Y3Zn7Ga4 (space group C2/m) by r²SCAN → unscreened Drude plasma frequency ħω_p 3.55 eV, smallest principal Drude plasma energy ħω_p 2.88 eV, first (lowest) plasmon energy 13.81 eV, LSPR quality factor −ε′/ε″ (λ = 633 nm) 0.14, fraction of incident sunlight absorbed by an opaque specimen 39 %, fraction of daylight transmitted by a 10-nm-thick film 19 %
Fe2VAl (space group P4/mmm) by r²SCAN → unscreened Drude plasma frequency ħω_p 2.11 eV, smallest principal Drude plasma energy ħω_p 1.66 eV, first (lowest) plasmon energy 18.35 eV, fraction of incident sunlight absorbed by an opaque specimen 43 %, fraction of daylight transmitted by a 10-nm-thick film 11 %, spectral width of the indefinite-permittivity range 0.00 eV
ZrTi2 (space group Cmcm) by r²SCAN → unscreened Drude plasma frequency ħω_p 2.51 eV, smallest principal Drude plasma energy ħω_p 2.36 eV, first (lowest) plasmon energy 9.34 eV, fraction of incident sunlight absorbed by an opaque specimen 39 %, fraction of daylight transmitted by a 10-nm-thick film 17 %, spectral width of the indefinite-permittivity range 0.00 eV
Au-Zn compound Au5Zn3 (space group Cmmm) by r²SCAN → unscreened Drude plasma frequency ħω_p 7.71 eV, smallest principal Drude plasma energy ħω_p 7.21 eV, LSPR quality factor −ε′/ε″ (λ = 633 nm) 1.4, fraction of incident sunlight absorbed by an opaque specimen 21 %, fraction of daylight transmitted by a 10-nm-thick film 33 %, spectral width of the indefinite-permittivity range 0.00 eV
Ba2Pt6ZnGe (space group C2/m) by r²SCAN → unscreened Drude plasma frequency ħω_p 2.65 eV, smallest principal Drude plasma energy ħω_p 1.93 eV, first (lowest) plasmon energy 11.37 eV, fraction of incident sunlight absorbed by an opaque specimen 48 %, fraction of daylight transmitted by a 10-nm-thick film 22 %, spectral width of the indefinite-permittivity range 0.00 eV
LaSc4Au5 (space group P4/mmm) by r²SCAN → unscreened Drude plasma frequency ħω_p 4.66 eV, smallest principal Drude plasma energy ħω_p 2.31 eV, first (lowest) plasmon energy 11.82 eV, LSPR quality factor −ε′/ε″ (λ = 633 nm) 0.32, fraction of incident sunlight absorbed by an opaque specimen 40 %, fraction of daylight transmitted by a 10-nm-thick film 45 %
rhodium silver boride (Rh2AgB) (space group P-3m1) by r²SCAN → unscreened Drude plasma frequency ħω_p 5.84 eV, smallest principal Drude plasma energy ħω_p 5.71 eV, first (lowest) plasmon energy 22.67 eV, LSPR quality factor −ε′/ε″ (λ = 633 nm) 0.53, fraction of incident sunlight absorbed by an opaque specimen 37 %, fraction of daylight transmitted by a 10-nm-thick film 37 %
Ca-Mg-Pd compound CaMgPd6 (space group P4/mmm) by r²SCAN → unscreened Drude plasma frequency ħω_p 4.60 eV, LSPR quality factor −ε′/ε″ (λ = 633 nm) 0.17, fraction of incident sunlight absorbed by an opaque specimen 39 %, fraction of daylight transmitted by a 10-nm-thick film 28 %, spectral width of the indefinite-permittivity range 0.00 eV, mean ε2 over 800–2500 nm (interband only, no Drude term) 36
La3ScIr8 (space group R3m) by r²SCAN → unscreened Drude plasma frequency ħω_p 2.30 eV, smallest principal Drude plasma energy ħω_p 2.24 eV, first (lowest) plasmon energy 12.61 eV, LSPR quality factor −ε′/ε″ (λ = 633 nm) 0.41, fraction of incident sunlight absorbed by an opaque specimen 34 %, fraction of daylight transmitted by a 10-nm-thick film 16 %
Hf3Cu2Ge3 (space group Cmcm) by r²SCAN → unscreened Drude plasma frequency ħω_p 3.30 eV, smallest principal Drude plasma energy ħω_p 3.02 eV, first (lowest) plasmon energy 18.02 eV, fraction of incident sunlight absorbed by an opaque specimen 47 %, fraction of daylight transmitted by a 10-nm-thick film 23 %, spectral width of the indefinite-permittivity range 0.00 eV
palladium platinum indium germanide (PdPt4InGe) (space group P4/mmm) by r²SCAN → unscreened Drude plasma frequency ħω_p 5.04 eV, smallest principal Drude plasma energy ħω_p 4.70 eV, first (lowest) plasmon energy 20.71 eV, LSPR quality factor −ε′/ε″ (λ = 633 nm) 0.17, fraction of incident sunlight absorbed by an opaque specimen 36 %, fraction of daylight transmitted by a 10-nm-thick film 19 %
LaPtCu4 (space group P-6m2) by r²SCAN → unscreened Drude plasma frequency ħω_p 4.26 eV, smallest principal Drude plasma energy ħω_p 3.41 eV, first (lowest) plasmon energy 11.20 eV, LSPR quality factor −ε′/ε″ (λ = 633 nm) 0.39, fraction of incident sunlight absorbed by an opaque specimen 35 %, fraction of daylight transmitted by a 10-nm-thick film 33 %
Y-Hf-Co compound YHfCo2 (space group P4/mmm) by r²SCAN → unscreened Drude plasma frequency ħω_p 4.64 eV, first (lowest) plasmon energy 13.70 eV, fraction of incident sunlight absorbed by an opaque specimen 50 %, fraction of daylight transmitted by a 10-nm-thick film 26 %, spectral width of the indefinite-permittivity range 0.00 eV, mean ε2 over 800–2500 nm (interband only, no Drude term) 11
Cm2Sb (space group I4/mmm) by r2SCAN+rVV10 → unscreened Drude plasma frequency ħω_p 3.27 eV, smallest principal Drude plasma energy ħω_p 2.36 eV, first (lowest) plasmon energy 13.54 eV, fraction of incident sunlight absorbed by an opaque specimen 54 %, fraction of daylight transmitted by a 10-nm-thick film 35 %, spectral width of the indefinite-permittivity range 0.00 eV
barium palladium tantalum oxide (Ba2PdTaO6) (space group Fm-3m) by r²SCAN → unscreened Drude plasma frequency ħω_p 2.66 eV, first (lowest) plasmon energy 1.35 eV, width of the transparency window above the plasmon 0.81 eV, fraction of incident sunlight absorbed by an opaque specimen 69 %, fraction of daylight transmitted by a 10-nm-thick film 83 %, mean ε2 over 800–2500 nm (interband only, no Drude term) 4.7
La-Pd-Ag compound La4Pd12Ag (space group Im-3m) by r²SCAN → unscreened Drude plasma frequency ħω_p 3.68 eV, first (lowest) plasmon energy 9.73 eV, fraction of incident sunlight absorbed by an opaque specimen 51 %, fraction of daylight transmitted by a 10-nm-thick film 23 %, mean ε2 over 800–2500 nm (interband only, no Drude term) 15